Computed values

the (010) RbTlAu$_{2}$I$_{4}$ surface in I222, no. 23 (8.5 Å thick) was studied in SCAN+rVV10, where its E$_{vac}$ − E$_{CBM}$ equals 3.15 eV.